First-principles data

CoMnF<sub>8</sub> (space group P-1), element: Li / r2SCAN+U / mean binding energy of lithium atoms occupying interstitial voids 6.99 eV per atom / average open-circuit voltage (OCV) for Li insertion 6.99 V / ΔV/V<sub>0</sub> on Li insertion 27.5 % / moles of Li atoms taken up per mole of host formula units 1 / energy of the Li-filled structure relative to competing phases 14 meV per atom